Calculations on MgNb$_{2}$B$_{6}$ [P6/mmm] with PBEsol+DMFT yield a γ of 4.131 mJ/(mol K²). With PBEsol+DMFT, we obtain for Mn$_{2}$Ni$_{2}$Al$_{7}$ [C2/m] a γ of 16.87 mJ/(mol K²). With PET-OMAD-S (machine-learned potential), we obtain for TaRhPt2 [P4/mmm] a lowest zone-center optical phonon frequency (negative if imaginary) of 100.1 cm^-1, a linear CTE α$_{avg}$ (300 K) of 9.255 ppm/K, a Grüneisen γ(300 K) of 2.749, a constant-pressure heat capacity at 300 K of 98.44 J/(mol K) and a S_298.15 of 149.56 J/(mol K). Calculations on CuMn2SnCl8 [P2/m] with r²SCAN+U yield an energy above the convex hull of 78 meV/atom, a N(E$_{F}$) of 0.27 per eV per atom, a γ$_{band}$ of 7.6 mJ/(mol K²), a mass density of 3.32 g/cc and a SOC-corrected formation energy of -1.216 eV per atom. Calculations on SnN2 [Pa-3] with PET-OMAD-S (machine-learned potential) yield a lowest zone-center optical phonon frequency (negative if imaginary) of 147.5 cm^-1, a linear CTE α$_{avg}$ (300 K) of 5.781 ppm/K, a Grüneisen γ(300 K) of 1.305, a constant-pressure heat capacity at 300 K of 51.15 J/(mol K) and a S_298.15 of 44.85 J/(mol K). Calculations on δ-NbN (at 1.5 GPa) with PBEsol+DMFT yield a γ of 2.374 mJ/(mol K²). As measured, NbN (phase not stated) at ambient pressure has a Sommerfeld coefficient of 2.6 mJ/(mol K²) (low-temperature specific heat). Calculations on ZnC2O4·4H2O [P3121] with r²SCAN+rVV10 yield a constant-volume heat capacity (Cv, 50 K) of 53 J/(mol K), a constant-volume heat capacity (Cv, 100 K) of 114 J/(mol K), a constant-volume heat capacity (Cv, 200 K) of 192 J/(mol K), a constant-volume heat capacity (Cv, 298 K) of 243 J/(mol K), a constant-volume heat capacity (Cv, 600 K) of 331 J/(mol K) and a constant-volume heat capacity (Cv, 1000 K) of 382 J/(mol K). Calculations on CaMg$_{3}$Si$_{4}$O$_{12}$ [C2] with r²SCAN yield a constant-volume heat capacity (Cv, 50 K) of 24 J/(mol K), a constant-volume heat capacity (Cv, 100 K) of 102 J/(mol K), a constant-volume heat capacity (Cv, 200 K) of 240 J/(mol K), a constant-volume heat capacity (Cv, 298 K) of 326 J/(mol K), a constant-volume heat capacity (Cv, 600 K) of 434 J/(mol K) and a constant-volume heat capacity (Cv, 1000 K) of 474 J/(mol K). Calculations on LaYBiO$_{2}$ [I4mm] with r²SCAN yield an energy above the convex hull of 20 meV/atom, a cohesive energy of 6.12 eV per atom, a N(E$_{F}$) of 0.14 per eV per atom, a γ$_{band}$ of 1.65 mJ/(mol K²), a mass density of 7.11 g/cc and a SOC-corrected formation energy of -2.921 eV per atom. With r²SCAN, we obtain for Ti4ZnN2 [Cmcm] an energy above the convex hull of 16 meV/atom, a cohesive energy of 5.54 eV per atom, a N(E$_{F}$) of 0.34 per eV per atom, a γ$_{band}$ of 5.67 mJ/(mol K²) and a mass density of 5.51 g/cc. Calculations on La$_{2}$Ni$_{2}$Si [Immm] with r²SCAN+rVV10, harmonic, at constant volume yield a molar heat capacity at constant volume at 298 K (harmonic, r²SCAN) of 119.5 J/(mol K). With PBEsol+DMFT, we obtain for SrCaIrRh$_{3}$ [R3m] (+1% biaxial strain in the (11-20) plane) a γ of 19.248 mJ/(mol K²).